{"compound": "Ta4AlC3(0001)/Cu2O(111) stack", "method": "r2SCAN+rVV10", "shortest distance across [Å]": 2.01, "interface dipole [eV]": 0.543}
{"compound": "CuS2(100)/LaOCl(001) stack", "method": "r2SCAN+rVV10", "shortest distance across [Å]": 2.74, "interface dipole [eV]": -0.113}
{"compound": "MgAl2O4(100)/Ba2SnO4(001) stack", "method": "r2SCAN+rVV10", "shortest distance across [Å]": 1.81}
{"compound": "Ir(111)/BiCuS2(001) stack", "method": "r2SCAN+rVV10", "shortest distance across [Å]": 2.27, "interface dipole [eV]": 0.392}
{"compound": "Au(100)/Ge(100) stack", "method": "r2SCAN+rVV10", "shortest distance across [Å]": 2.52, "interface dipole [eV]": 0.53}
{"compound": "I41md NbAs(001) on P63/mmc Os(0001)", "method": "r2SCAN+rVV10", "shortest distance across [Å]": 2.63}
{"compound": "HgCdTe2(001) [zincblende (100)]/ZnSnSb2(100) stack", "method": "r2SCAN+rVV10", "shortest distance across [Å]": 2.71}
{"compound": "Fe3Al2Si4(010)/Ho2O2Se(0001) stack", "method": "r2SCAN+rVV10", "shortest distance across [Å]": 1.76, "interface dipole [eV]": 1.50}